{"compound": "monoclinic Ag6TeS2", "space_group": "C2/c", "method": "r2SCAN with spin–orbit coupling", "VB spin splitting [meV]": 0.00, "linear spin-splitting coefficient for holes [eV Å]": 0.00, "spin-splitting energy ΔE (CB) [meV]": 0.00, "conduction-band spin-splitting constant α [eV Å]": 0.00}
{"compound": "amorphous La55Zr37Y8 oxynitride with 39% N", "method": "r2SCAN+rVV10", "remark": "a learned potential made the glass", "volumetric mass density [g/cc]": 5.833, "Young's modulus [GPa]": 95.433, "mean cation coordination number": 5.811, "average bond length [Å]": 2.358, "formation energy [eV per atom]": -2.826}
{"compound": "tetragonal CsNa2SbS4", "space_group": "I-42m", "method": "r2SCAN+rVV10", "VBM-referenced center of mass of the occupied S 3p partial DOS [eV]": -1.11}
{"compound": "HfTi3Sb2", "space_group": "I4mm", "method": "DFT (r2SCAN)", "shear elastic modulus [GPa]": 37.6, "Young's modulus [GPa]": 102, "Poisson ratio (ν)": 0.36, "ρ_calc [g/cc]": 8.01, "bulk modulus [GPa]": 121, "universal anisotropy index A^U": 2.1}
{"compound": "Fe61Ta20Cr19 glass (at.%)", "method": "DFT (r2SCAN)", "remark": "a learned potential made the glass; some cells are partly ordered", "density d [g/cc]": 10.0}
{"compound": "Nb3O5", "space_group": "Cc", "method": "DFT (r2SCAN)", "46 component of the elastic stiffness tensor in Voigt notation [GPa]": -16.3}
{"compound": "tetragonal BaSrAg2Te2F2", "space_group": "P4mm", "system": "Ni on the Ag site, in the growth environment that most promotes this defect", "method": "r2SCAN with HSE06 band edges", "ΔE_f(q = +2) with the Fermi energy at the VBM [eV]": 0.42, "ΔE_f(q = +1) with the Fermi energy at the VBM [eV]": 0.20, "ΔE_f(q = 0) with the Fermi energy at the VBM [eV]": 0.92, "ΔE_f(q = -1) with the Fermi energy at the VBM [eV]": 2.49}
{"compound": "trigonal CuAu", "space_group": "P-3m1", "method": "hybrid DFT (HSE06)", "computed energy gap [eV]": 0.0}
{"compound": "orthorhombic MoCo2", "space_group": "Cmcm", "method": "MACE-MPA-0 (machine-learned potential)", "bulk modulus B [GPa]": 221}
{"compound": "rhombohedral Nd(HCO2)3 (neodymium formate)", "space_group": "R3m", "method": "r2SCAN shifted to the HSE06 gap", "static index of refraction (electronic only)": 1.70, "ion-clamped dielectric constant": 2.88, "index of refraction n for 589 nm light": 1.72, "birefringence Δn at long wavelengths": 0.016, "birefringence at a wavelength of 589 nm": 0.019, "Abbe number (ν_d)": 53}
{"compound": "cubic TiN(100)/tetragonal InGaP2(100) [zincblende (110)] interface", "method": "r2SCAN+rVV10", "smallest cross-interface atomic separation [Å]": 2.66, "interfacial dipole [eV]": -1.74}
{"compound": "rhombohedral MgRh3Ge7", "space_group": "R-3c", "method": "DFT (r2SCAN)", "density of states at the Fermi energy [per eV per atom]": 0.22}
{"compound": "rhombohedral ordered Ca2Ge0.5Si0.5", "space_group": "R-3m", "method": "DFT (r2SCAN)", "hydrostatic pressure coefficient of the energy gap [meV/GPa]": -29.0, "computed band gap volume deformation potential [eV]": 1.12, "computed V(∂E_g^dir/∂V) [eV]": 1.13, "bulk modulus [GPa]": 38.6}
{"compound": "orthorhombic CaYPtZn", "space_group": "Amm2", "method": "DFT (r2SCAN)", "400–700 nm absorption cross section per volume of a sphere in water in the small-particle limit [μm²/μm³]": 29, "700–1350 nm absorption cross section per volume of a sphere in water in the small-particle limit [μm²/μm³]": 4.8}
{"compound": "hexagonal BaCuSb", "space_group": "P-6m2", "method": "hybrid DFT (HSE06)", "computed minimum vertical gap between the valence and conduction bands [eV]": 1.23, "computed electronic band gap E_g with SOC included [eV]": 0.15, "computed smallest direct gap including spin–orbit coupling (SOC) [eV]": 1.12}
{"compound": "monoclinic C7H8BrNO2", "space_group": "P21/c", "method": "r2SCAN+rVV10", "formation energy relative to the convex hull [meV per atom]": 167, "atomization energy per atom [eV per atom]": 4.81, "ρ_calc [g/cc]": 1.87}